When Ba2Ca2LiZn in Amm2 is calculated with PBEsol, the volume of the unit cell (Z = 2) is 457.5 Å³. We ran r2SCAN on BeCuLiSe2 in No. 115 and found that its unit-cell volume (Z = 1) is 82.50 Å³. We ran CHGNet 0.3.0 (machine-learned potential) on HfV3O8 in Pmm2 and found that its unit cell volume is 151.9 Å³ and its number of atoms in the cell is 12. We ran PET-MAD-S 1.6 (machine-learned potential) on AsIn2Sb in No. 115 and found that its cell volume (4 atoms) is 126.3 Å³ and its volume per atom is 31.57 Å³. When AsRh2Te in No. 99 is calculated with r2SCAN+rVV10, the unit cell volume is 87.04 Å³ and the number of formula units Z is 1. We ran r2SCAN on MoNbTi in No. 129 and found that its unit cell volume is 100.9 Å³ and its number of atoms in the cell is 6. When CsAgIn2Te4 in P3121 is calculated with r2SCAN, the cell volume is 903.6 Å³ and the number of atoms in the cell is 24. When Hg4S2SeTe in No. 8 is calculated with revPBE, the cell volume is 477.5 Å³, the number of formula units Z is 2 and the volume per atom is 29.84 Å³. We ran GFN1-xTB (tight binding) on SiSn in Pm-3m and found that its volume of the conventional unit cell is 34.39 Å³ and its number of formula units Z is 1. We ran r2SCAN on monoclinic Al2O4Sr and found that its unit cell volume (28 atoms) is 383.3 Å³ and its volume per atom is 13.69 Å³. When AsCoTe in No. 31 is calculated with PBEsol, the cell volume is 107.4 Å³ and the number of formula units Z is 2. When BaYPd2Al4 in Amm2 is calculated with r2SCAN, the unit cell volume is 349.1 Å³ and the number of formula units Z is 2. When CdO3Si in No. 8 is calculated with revPBE (remark: doubtful: it relaxed to a cell whose proportions differ from the given one's by over 8%), the cell volume is 252.2 Å³, the number of formula units Z is 4 and the volume per atom is 12.61 Å³. We ran LDA on Au2BaMgO8V2 in No. 147 and found that its unit-cell volume is 181.4 Å³ and its number of formula units Z is 1. When CaNi2Sb2 in No. 12 is calculated with r2SCAN, the volume of the conventional unit cell is 201.8 Å³ and the number of formula units Z is 2. We ran PBE on InO3Sc in No. 164 and found that its unit cell volume (Z = 4) is 242.8 Å³. When scrutinyite-type O2Sn is calculated with PBEsol, the unit cell volume (12 atoms) is 143.6 Å³. We ran PBEsol on CaLa2O6V in No. 148 and found that its unit cell volume (hexagonal axes) is 390.6 Å³, its number of formula units Z is 3 and its volume per atom is 13.02 Å³. When HgMg23N16 in No. 1 is calculated with r2SCANh, the unit cell volume is 492.8 Å³, the number of atoms in the cell is 40 and the volume per atom is 12.32 Å³. When melilite-type Ba2Ge2MgO7 is calculated with HSE06, the cell volume V is 392.2 Å³ and the number of atoms in the cell is 24. We ran LDA on AgCl in No. 186 and found that its unit cell volume is 96.09 Å³ and its number of atoms in the cell is 4. When GeTi2 in No. 140 is calculated with LDA, the unit cell volume (Z = 4) is 183.3 Å³. When Cd2IrO6Sr in No. 225 is calculated with PBEsol, the conventional cell volume is 588.1 Å³, the number of formula units Z is 4 and the volume per atom is 14.70 Å³. We ran PBEsol on InMg3Pt2 in No. 123 and found that its cell volume V (Z = 1) is 105.3 Å³. When C2HfNb2 in No. 71 is calculated with r2SCAN, the conventional cell volume is 138.9 Å³, the number of atoms in the cell is 10 and the volume per atom is 13.89 Å³. We ran AM05 on scheelite-type MoO4Pb and found that its cell volume (24 atoms) is 359.8 Å³. When wurtzite AlSb is calculated with PBEsol, the unit cell volume (Z = 2) is 116.6 Å³. We ran r2SCAN on O4VYb in No. 88 and found that its unit cell volume is 273.4 Å³ and its number of formula units Z is 4. When FeLi4O5 in No. 87 is calculated with r2SCAN, the unit cell volume (Z = 2) is 163.6 Å³ and the volume per atom is 8.180 Å³. When AlN in P-6m2 is calculated with LDA, the cell volume is 17.29 Å³ and the number of atoms in the cell is 2. We ran PBEsol on NTa in No. 186 and found that its cell volume V is 51.21 Å³, its number of formula units Z is 2 and its volume per atom is 12.80 Å³. We ran r2SCAN on N4PuSr2Zr in No. 10 and found that its unit cell volume is 124.1 Å³ and its number of atoms in the cell is 8.